compound  symmetry  theory  result
HfTaC2  #123  DFT-PBEsol  wavenumber of the lowest-lying optical phonon at the Brillouin zone centre (negative if imaginary) 162.7 cm-1; phonon-limited in-plane resistivity ρ_ab at 300 K 16.38 μΩ-cm; c-axis resistivity due to electron-phonon scattering at 300 K 12.69 μΩ-cm; λ 0.552; electronic mean free path ℓ at 300 K 6.977 nm
MnCrP8  #1  r2SCAN+rVV10  net magnetic moment μ 0.10 μB per atom
ZrScP2  #166  DFT (r2SCAN)  net magnetic moment μ 0.00 μB per atom
HfSnB  P-6m2  DFT (r2SCAN)  cell volume per atom 16.6 A^3/atom